We ran a dielectric-dependent hybrid+SOC on a NaNbO3/AgTaO3 heterostructure grown on AgTaO3(001) (remark: this method failed a lab check: barrier for electrons) and found that its conduction band step from NaNbO3 to AgTaO3 is 0.533 eV.
When a Zn0.75Cd0.25S0.8125Te0.1875/Zn0.0625Cd0.375Mg0.5625S0.4375Se0.5625 heterostructure grown on GaAs(001) is calculated with HSE06+SOC, the conduction band step from Zn0.75Cd0.25S0.8125Te0.1875 to Zn0.0625Cd0.375Mg0.5625S0.4375Se0.5625 is 0.0200 eV, the valence band step from Zn0.0625Cd0.375Mg0.5625S0.4375Se0.5625 to Zn0.75Cd0.25S0.8125Te0.1875 is 0.494 eV, the computed band gap E_g of Zn0.75Cd0.25S0.8125Te0.1875 is 2.12 eV and the computed band gap E_g of Zn0.0625Cd0.375Mg0.5625S0.4375Se0.5625 is 2.63 eV.
When a GaSb/In0.9375Al0.0625As0.5625Sb0.4375 heterostructure grown on GaSb(001) is calculated with HSE06+SOC, the conduction band step from GaSb to In0.9375Al0.0625As0.5625Sb0.4375 is -0.599 eV, the valence band step from In0.9375Al0.0625As0.5625Sb0.4375 to GaSb is 0.174 eV, the computed band gap E_g of GaSb is 0.589 eV and the computed band gap E_g of In0.9375Al0.0625As0.5625Sb0.4375 is 0.165 eV.
We ran HSE06+SOC on a Ge/AlP0.75As0.25 heterostructure grown on Ge(110) (remark: this method failed a lab check: barrier for electrons) and found that its conduction band step from Ge to AlP0.75As0.25 is -0.209 eV.
When a LaLuO3/LaScO3 heterostructure grown on Sr0.5Pb0.5ZrO3(001) is calculated with a dielectric-dependent hybrid+SOC (remark: this method failed a lab check: barrier for electrons), the conduction band step from LaLuO3 to LaScO3 is -0.833 eV.
We ran HSE06+SOC on Mg0.125Zn0.875O/ZnO on GaN(0001) and found that its conduction band step from Mg0.125Zn0.875O to ZnO is -0.162 eV, its computed band gap E_g of Mg0.125Zn0.875O is 2.73 eV and its computed band gap E_g of ZnO is 2.46 eV.
We ran a dielectric-dependent hybrid+SOC on an Y0.5La0.5ScO3/CaHfO3 heterostructure grown on Y0.5La0.5ScO3(001) (remark: this method failed a lab check: barrier for electrons) and found that its conduction band step from Y0.5La0.5ScO3 to CaHfO3 is -0.028 eV.
We ran HSE06+SOC on an Al0.125In0.875P/In0.3125Ga0.6875As0.9375P0.0625 heterostructure grown on InP(001) and found that its conduction band step from Al0.125In0.875P to In0.3125Ga0.6875As0.9375P0.0625 is -0.414 eV, its valence band step from In0.3125Ga0.6875As0.9375P0.0625 to Al0.125In0.875P is -0.531 eV, its computed band gap E_g of Al0.125In0.875P is 1.573 eV and its computed band gap E_g of In0.3125Ga0.6875As0.9375P0.0625 is 0.628 eV.